Computed values

barium strontium nickel oxide (BaSr₅Ni₂O₈) in C2
functional: r2SCAN+rVV10
remark: another spin order may be lower
total magnetic moment per formula unit: 4.0 μB

P2O5 in Pnma
functional: r2SCAN
total magnetic moment per formula unit: 0.00 μB

potassium barium antimonide (KBaSb) in Pnma
functional: r2SCAN+rVV10
total magnetic moment per formula unit: 0.00 μB

xenotime holmium orthophosphate
functional: r2SCAN
remark: other calculations of this phase find no net moment
total magnetic moment per formula unit: 4.00 μB

yttrium chromium iridium oxide (YCrIrO₆) in P-31c
functional: r2SCAN+U
total magnetic moment per formula unit: 0.00 μB

Gd2GeO4(CO3) in P-1
functional: r2SCAN
total magnetic moment per formula unit: 0.00 μB

Lu₂Mg₂Si₂Te in R-3m
functional: r2SCAN+rVV10
total magnetic moment per formula unit: 0.00 μB

Sc2SCl2 in P-3m1
functional: PBEsol
total magnetic moment per formula unit: 0.00 μB

CoNi3Cu2 in P3m1
functional: LDA
remark: another spin order may be lower
total magnetic moment per formula unit: 3.02 μB

Pd3HgPbS2 in R-3m
functional: r2SCAN
total magnetic moment per formula unit: 0.00 μB

cerium chromium osmium oxide (CeCrOsO₆) in P-31c
functional: r2SCAN+U
total magnetic moment per formula unit: 0.00 μB

gold tin selenide (AuSnSe) in P2₁3
functional: r2SCAN
total magnetic moment per formula unit: 0.00 μB

pyrochlore Sb₂Mn₂O₇
functional: HSE03
remark: not the ground state
total magnetic moment per formula unit: 6.00 μB

VHfTaS6 in P3m1
functional: LDA
remark: another spin order may be lower
total magnetic moment per formula unit: 0.79 μB

Co-Pt-Cu compound CoPtCu₁₀ in C2/m
functional: LDA
remark: another spin order may be lower
total magnetic moment per formula unit: 1.24 μB

copper scandium sulfide (CuSc₅S₈) in F-43m
functional: HSE06
total magnetic moment per formula unit: 0.00 μB

Fe-Cu compound Fe₃Cu in P6₃/mmc
functional: PBEsol
remark: another spin order may be lower
total magnetic moment per formula unit: 4.88 μB

cerium cobalt boride (CeCo₃B₂) in P6/mmm
functional: r2SCAN
total magnetic moment per formula unit: 0.01 μB

Co-Ru-Pd compound Co₃RuPd₂ in P4/mmm
functional: r2SCAN
total magnetic moment per formula unit: 7.45 μB

Mn-Sn compound MnSn₄ in Im-3m
functional: HSE06
total magnetic moment per formula unit: 4.0 μB

PtZr8P4Se8 in R-3m
functional: r2SCAN
total magnetic moment per formula unit: 0.00 μB

Th2ZnAl3 in P6/mmm
functional: r2SCAN
total magnetic moment per formula unit: 0.00 μB

barium strontium oxide (Ba₂SrO₃) in Pnma
functional: HSE06
total magnetic moment per formula unit: 0.00 μB

Cd₂SnSiP₄ in I-4
functional: r2SCAN
total magnetic moment per formula unit: 0.00 μB

Y2MoN3 in C2/m
functional: r2SCAN
total magnetic moment per formula unit: 0.00 μB

1T-vanadium(IV) selenide in P-3m1
functional: HSE06
total magnetic moment per formula unit: 1.02 μB

MgLu2IrO6 in R-3
functional: r2SCAN
remark: another spin order may be lower
total magnetic moment per formula unit: 1.00 μB

Pd7GaAs2 in I4/mmm
functional: r2SCAN
total magnetic moment per formula unit: 0.00 μB

Fe3Ru4Ge in Im-3m
functional: PBE
total magnetic moment per formula unit: 0.00 μB

strontium cobalt oxide (Sr₂Co₃O₅) in C2/m
functional: r2SCAN
total magnetic moment per formula unit: 0.00 μB

CoGa3(BO3)4 in R32
functional: r2SCAN
total magnetic moment per formula unit: 0.00 μB

sodium potassium vanadium fluoride (Na₂KVF₆) in Fm-3m
functional: PBE
remark: another spin order may be lower
total magnetic moment per formula unit: 2.0 μB